- Cu2CdSnSe2S2 (C2, No. 5), electrons in the conduction band: HSE06+SOC Seebeck coefficient S at T = 900 K and doping concentration 1e+18 cm⁻³ -369 μV K⁻¹, Seebeck coefficient S at T = 900 K and doping concentration 1e+19 cm⁻³ -195 μV K⁻¹, Seebeck coefficient S at T = 900 K and doping concentration 1e+20 cm⁻³ -80 μV K⁻¹
- CaAl12Si4O27 (P-3, No. 147), electrons in the conduction band: HSE06+SOC Seebeck coefficient S at T = 900 K and doping concentration 1e+18 cm⁻³ -533 μV K⁻¹, Seebeck coefficient S at T = 900 K and doping concentration 1e+19 cm⁻³ -336 μV K⁻¹, Seebeck coefficient S at T = 900 K and doping concentration 1e+20 cm⁻³ -155 μV K⁻¹
- Ba3Ge2N2 (P21/m, No. 11), electrons in the conduction band: r2SCAN+SOC (remark: The undoped crystal's own electrons and holes change the coefficient by 10 μV/K or more up to 10²¹ per cm³ at 300 K, up to 10²¹ at 600 K and up to 10²¹ at 900 K, and the second set's often at heavier doping and lower temperature too. Those values hang on the overlap, and on giving electrons and holes the same relaxation time. r2SCAN can close a real gap. HSE06 gives these bands no gap) Seebeck coefficient S at T = 900 K and doping concentration 1e+18 cm⁻³ -22 μV K⁻¹, Seebeck coefficient S at T = 900 K and doping concentration 1e+19 cm⁻³ -21 μV K⁻¹, Seebeck coefficient S at T = 900 K and doping concentration 1e+20 cm⁻³ -21 μV K⁻¹, Seebeck coefficient S at T = 900 K and doping concentration 1e+21 cm⁻³ -13 μV K⁻¹
- NbSeBr3 (P2/c, No. 13), hole transport: r2SCAN+SOC (remark: The undoped crystal's own electrons and holes change the coefficient by 10 μV/K or more up to 10¹⁹ per cm³ at 900 K, and the second set's often at heavier doping and lower temperature too. Those values hang on the gap, and on giving electrons and holes the same relaxation time. r2SCAN usually makes a gap too narrow. HSE06 gives these bands a gap of 1.68 eV) Seebeck coefficient S at T = 900 K and doping concentration 1e+18 cm⁻³ 54 μV K⁻¹, Seebeck coefficient S at T = 900 K and doping concentration 1e+19 cm⁻³ 477 μV K⁻¹, Seebeck coefficient S at T = 900 K and doping concentration 1e+20 cm⁻³ 321 μV K⁻¹, Seebeck coefficient S at T = 900 K and doping concentration 1e+21 cm⁻³ 123 μV K⁻¹